Simulation summary

r2SCAN+U predicts that CoRh3O6 (space group R3) has a cell volume (hexagonal axes, 30 atoms) of 312.9 Å³.
r²SCAN predicts that Y2Mn3FeSi4 (space group P-4m2) has a conventional cell volume (10 atoms) of 163.5 Å³.
r²SCAN predicts that Cd17Al2Si6O32 (space group P-1) has a unit cell volume (57 atoms) of 753.5 Å³.
r²SCAN gives CaAl2Cu4 (space group I4/mmm) a volume of the unit cell (Z = 2) of 208.3 Å³.
r²SCAN predicts that AgCd2InS4 (space group Pmn21) has a conventional cell volume of 400.6 Å³, a number of formula units Z of 2 and a volume per atom of 25.04 Å³.
SevenNet-l3i5 (machine-learned potential) predicts that SnGe2Si5 (space group R3m) has a volume of the unit cell (hexagonal axes) of 549.3 Å³ and a number of formula units Z of 3.
PBE0 predicts that Cs2Rb3Sr2Ta2O8F3 (space group C2/m) has a unit-cell volume of 991.2 Å³, a number of atoms in the cell of 40 and a volume per atom of 24.78 Å³.
r2SCAN+U predicts that IrVO3 (space group Pm) has a unit-cell volume of 852.8 Å³ and a number of atoms in the cell of 80.
r2SCAN+SOC predicts that WTiN (space group C2/m) has a conventional cell volume of 144.9 Å³ and a number of atoms in the cell of 12.
r²SCAN gives Na3PaS4 (space group Cmmm) a conventional cell volume (16 atoms) of 366.4 Å³.
r²SCAN predicts that Sr2NbTiO6 (space group P4/mmm) has a volume of the conventional unit cell (Z = 1) of 126.0 Å³.
LDA predicts that ZrW2S2Se4 (space group P-3m1) has a conventional cell volume of 174.5 Å³ and a number of atoms in the cell of 9.
r2SCAN+U gives K3Cu2F7 (space group I4/mmm) a volume of the conventional unit cell of 345.6 Å³ and a number of atoms in the cell of 24.
RPBE predicts that Al2PAs (space group Ima2) has a conventional cell volume of 725.3 Å³, a number of formula units Z of 8 and a volume per atom of 22.67 Å³.
LDA predicts that Ag2GaBS4 (space group I-4) has a volume of the unit cell (Z = 2) of 285.6 Å³ and a volume per atom of 17.85 Å³.
SCAN gives antimony (space group Pm-3m) a volume of the unit cell of 29.19 Å³, a number of atoms in the cell of 1 and a volume per atom of 29.19 Å³.